Computed values

Ge2 Ir1 Mn1 Sr1 (#119) was studied in r2SCAN, where its sizes of spin moments (with spin-orbit coupling, Mn) equals 3.44 μB.
Al2 Au3 Sr3 (#63) was studied in r2SCAN, where its bulk modulus equals 44 GPa.
Within r2SCAN, Al1 Fe1 Hf1 (#38) is found to have a computed band gap of 0.00 eV.
Within r2SCAN+rVV10, Os(10-10) on Ba₃TiS₅(001) (remark: this method failed a lab check: work of separation) is found to have a work of separation of 1.54 J/m².
Within PBEsol+DMFT at 600 K, Fe1 Li2 O3 (#14) (double counting: following, bands: pbesol, kelvin: 600) is found to have a magnetic ions' share of the states at the poorer edge of the gap by DMFT, taken as 0 if there is no gap or a wide band sets it of 44 %.
Within r2SCAN, Ca2Au6Ge3 (P-62m) is found to have a nearest neighbours (Au–Ge) of 2.48 Å and a nearest neighbours (Ca–Au) of 3.14 Å.
Within r2SCAN+rVV10, amorphous Zr63Hf37 oxide (remark: a learned potential made the glass) is found to have a mean Born charge (Hf) of 5.05 e, a mean Born charge (O) of -2.56 e and a mean Born charge (Zr) of 5.16 e.
Within rev-vdW-DF2, Nb4Se3S5 (Cm) (Cm order with 50% unlike pairs) (remark: doubtful: it includes the strain energy of another functional's geometry) is found to have an energy of formation of -1.05 eV/atom.
Within r2SCAN+rVV10, I4/mcm Ir3Si(101) on I4/mcm CoSn2(110) is found to have a work of separation of 3.39 J/m², a shortest distance across of 2.57 Å and a contact potential of 0.475 eV.
Within r2SCAN, Mg2 Pt1 Sn2 (#12) is found to have a volume of 22.0 Å³/atom.
Within HSE06, the (110) surface of LiGaSi2O6 (C2/c) (ending in O over GaO, from the bulk band edges) is found to have a surface ionization energy of 9.29 eV.
Within r2SCAN, cadmium pyrosulfate (CdS₂O₇) (#14) is found to have an energy of formation of -1.42 eV/atom.
Within r2SCAN, B2 Ba2 O6 Zn1 (#12) is found to have a mean Bader basin volume (Ba) of 21.7 Å³, a mean Bader basin volume (Zn) of 9.1 Å³, a mean Bader basin volume (B) of 1.6 Å³ and a mean Bader basin volume (O) of 13.9 Å³.
Ba2 O3 Sr1 (#164) was studied in HSE06, where its computed band gap equals 3.73 eV.
the (110) Au2 Nb3 surface (#139) (7.2 Å thin film) was studied in PBEsol, where its computed band gap equals 0.00 eV.
Within r2SCAN, Ca1 Pt1 Zn2 (#62) is found to have a states at the Fermi level of 0.44 per eV per atom.
Within HSE06, LiCaCrF6 (P-31c) is found to have a computed band gap of 6.07 eV.
LaY2RhAl3Si2 (Amm2) was studied in r2SCAN, where its reflectance (450 nm) equals 51 %, its reflectance (550 nm) equals 51 %, its reflectance (633 nm) equals 51 % and its reflectance (650 nm) equals 51 %.
F6 In1 Mg1 (#225) was studied in HSE06 (remark: without LO-TO splitting), where its top optical phonon equals 570 cm-1.
Co3 Ni2 Pd2 (#12) was studied in r2SCAN, where its states at the Fermi level per eV per atom of its element (Co 3d) equals 0.75, its states at the Fermi level per eV per atom of its element (Ni 3d) equals 0.87 and its states at the Fermi level per eV per atom of its element (Pd 4d) equals 0.44.
Within r2SCAN shifted to the HSE06 gap, Cd2 O5 U1 (#15) is found to have a refractive index at long wavelengths of 2.03, an electronic permittivity of 4.13, a refractive index at 589 nm of 2.08, a birefringence at long wavelengths of 0.126, a birefringence at 589 nm of 0.132 and a Abbe number of 28.
Within r2SCAN, largely disordered Pb3Ni on amorphous ZrO2 (remark: a learned potential made the glass) is found to have a work function of the parted electrode of 3.924 eV and a unrelaxed work of separation of 0.347 J/m².
Within r2SCAN, ZrCuGe (Pnma) is found to have a resistivity rise at 300 K of 0.36 % per K, a resistivity at 77 K of 5.1 μΩ cm, a resistivity of 8nm wire along best of three axes at 300 K of 37 μΩ cm, a current weighted mean free path at 300 K of 6.0 nm, a Drude lifetime at 300 K of 14 fs and an electronic thermal conductivity by Wiedemann Franz at 300 K of 21 W/(m K).
Au1 Mo1 Ta2 (#123) was studied in r2SCAN, where its quadrupole coupling size (Mo) equals 3.72 MHz and its highest NQR line (Mo) equals 1.12 MHz.